DFT results

According to PBE+U, Na2 O4 W1 (Fd-3m, cubic) has a unit cell volume of 791.8 Å³, a number of formula units Z of 8 and a volume per atom of 14.14 Å³. According to r2SCAN, Co1 Mn2 Pt1 (P4/mmm, tetragonal) has a unit cell volume (4 atoms) of 53.34 Å³ and a volume per atom of 13.34 Å³. According to r2SCAN+rVV10, B4 Ba7 Se13 (C2/c, monoclinic) has a unit cell volume (96 atoms) of 2759 Å³ and a volume per atom of 28.74 Å³. At the PBE level, Er2Cr2Mn2Ge5 (C2/c) shows a unit cell volume (Z = 4) of 732.6 Å³. At the PBEsol level, Ca2YF7 (P-1) shows a unit cell volume (Z = 2) of 248.6 Å³. According to PBEsol, Ba1 O5 V2 (C2/m, monoclinic) (remark: doubtful) has a unit cell volume of 561.7 Å³, a number of atoms in the cell of 48 and a volume per atom of 11.70 Å³. According to r2SCAN+SOC, Si1 Ta2 (I4/mcm, tetragonal) has a unit cell volume (12 atoms) of 192.0 Å³ and a volume per atom of 16.00 Å³. According to MACE-MPA-0+D3(BJ) (machine-learned potential), Cl6 Cs1 Li1 Sn1 (P312, trigonal) has a unit cell volume (Z = 1) of 287.0 Å³ and a volume per atom of 31.89 Å³.